SrP3 [C2/m]
functional: r²SCAN + spin-orbit coupling
remark: The undoped crystal's own electrons and holes change the coefficient by 10 μV/K or more up to 10¹⁸ per cm³ at 600 K and up to 10¹⁹ at 900 K, and the second set's often at heavier doping and lower temperature too. Those values, of which some even have their sign reversed, hang on the gap, and on giving electrons and holes the same relaxation time. r2SCAN usually makes a gap too narrow. HSE06 gives these bands a gap of 0.96 eV
300 K intrinsic carrier concentration: 3.5e+14 per cm³
600 K intrinsic carrier concentration: 3.1e+17 per cm³
900 K intrinsic carrier concentration: 3.9e+18 per cm³